Calculated properties

Lu$_{2}$Sc$_{2}$S$_{4}$BrCl$_{3}$ [#42]
functional: HSE06+D3
energy relative to the composition-weighted average of LuScS$_{2}$Br$_{2}$ and LuScS$_{2}$Cl$_{2}$ in their Pmm2 forms: 2.718 meV atom⁻¹